| formula | space group | method | result |
|---|---|---|---|
| ZrSnS$_{2}$Se$_{2}$ | P3m1 | r²SCAN+D3(BJ) | volume of the conventional unit cell 146.1 Å³; number of atoms in the cell 6 |
| barium orthosilicate | Fddd | r²SCAN+rVV10 | unit cell volume 964.9 Å³; number of atoms in the cell 56 |
| calcium zinc antimonide CaZn$_{2}$Sb$_{2}$ | P$\bar{3}$m1 | r²SCAN+rVV10 | volume of the unit cell 125.5 Å³; number of formula units Z 1; volume per atom 25.09 Å³ |
| SrHg2F8 | I-4 | r²SCAN | conventional cell volume (Z = 4) 652.5 Å³ |
| bismuth arsenate | I4$_{1}$/a | PBEsol | unit cell volume 304.0 Å³; number of formula units Z 4 |
| intermetallic Au$_{2}$AgZn | P4/mmm | r²SCAN+D3(BJ) | unit cell volume 64.65 Å³; number of formula units Z 1 |
| GeBi$_{2}$Se$_{2}$Te$_{2}$ | R$\bar{3}$m | PET-OMat-S (machine-learned potential) | volume of the unit cell (hexagonal axes, Z = 3) 605.6 Å³; volume per atom 28.84 Å³ |
| Cu$_{2}$ZnSiS$_{2}$Te$_{2}$ | C2 | r²SCAN | unit-cell volume (16 atoms) 350.1 Å³; volume per atom 21.88 Å³ |